## cubic FeHfRhZr (space group F-43m)
DFT (r2SCAN) results
hull distance: 79 meV per atom
cohesive energy E_c: 6.02 eV atom⁻¹
total density of states (TDOS) at E_F: 0.44 per eV per atom
unrenormalised electronic heat capacity coefficient: 4.12 mJ/(mol K²)
density ρ: 10.54 g/cm3
formation energy with SOC: -0.487 eV atom⁻¹